r²SCAN with the gap of HSE06, with independent particles gives MgZn2BeTe4 in I-4 a largest principal refractive index at 633 nm of 2.75.